Simulation summary

orthorhombic perovskite GdGaO3(100)/cubic MgS(100) interface / r²SCAN+rVV10 with HSE06 band edges (remark: 4f levels left out) / Ev(film) - Ev(substrate) -1.98 eV / Ec(film) - Ec(substrate) 0.00479 eV
orthorhombic Sb2Se3(100)/cation-ordered rock-salt Li3NbO4(110) interface / r²SCAN+rVV10 with HSE06 band edges / Ev(film) - Ev(substrate) 2.31 eV / Ec(film) - Ec(substrate) -1.83 eV
anti-K2NiF4-type Ca4Bi2O(001)/TiO2(100) (P4_2/mnm) interface / r²SCAN+rVV10 with HSE06 band edges / Ev(film) - Ev(substrate) 3.56 eV / Ec(film) - Ec(substrate) 1.11 eV
pyrite-type PtAs2(110)/cubic ZnFe2O4(110) interface, coincidence cell 2 / r²SCAN+rVV10 with HSE06 band edges / Ev(film) - Ev(substrate) 1.45 eV
cubic MgSe(100)/TiO2(112) (I4_1/amd) interface / r²SCAN+rVV10 with HSE06 band edges / Ev(film) - Ev(substrate) 2.44 eV / Ec(film) - Ec(substrate) 1.38 eV
cubic CaO(100)/tetragonal K2PtCl4(001) interface / r²SCAN+rVV10 with HSE06 band edges / Ev(film) - Ev(substrate) 0.534 eV / Ec(film) - Ec(substrate) 2.77 eV
F-43m CuBr(110) on P-4m2 AlInAs2(100) [zincblende (110)] / r²SCAN+rVV10 with dielectric-dependent hybrid r²SCAN band edges (remark: not checked against measurements) / Ev(film) - Ev(substrate) -0.78 eV / Ec(film) - Ec(substrate) 0.31 eV
B1 MgO(100)/cubic LuNiSb(110) interface / r²SCAN+rVV10 with HSE06 band edges / Ev(film) - Ev(substrate) -4.11 eV / Ec(film) - Ec(substrate) 2.23 eV
I-42d MgSiAs2(110) on I-42d AgAlS2(110) / HSE06 (remark: not checked against measurements) / Ev(film) - Ev(substrate) 1.25 eV / Ec(film) - Ec(substrate) -0.19 eV
high-temperature BaSiO3(001)/monoclinic HfSe3(001) interface / r²SCAN+rVV10 with HSE06 band edges / Ev(film) - Ev(substrate) -1.02 eV / Ec(film) - Ec(substrate) 4.61 eV
F-43m InAs(110) on I-42d CuInSe2(110) / HSE06 / Ev(film) - Ev(substrate) 0.23 eV
cubic CdS(110)/monoclinic AlWO4(20-1) interface / r²SCAN+rVV10 with HSE06 band edges / Ev(film) - Ev(substrate) 1.26 eV / Ec(film) - Ec(substrate) 1.04 eV